Sc8CO3N3(0001) slab in R-3m, 3 Sc termination above CO3; r²SCAN; E_vac − EF 4.20 eV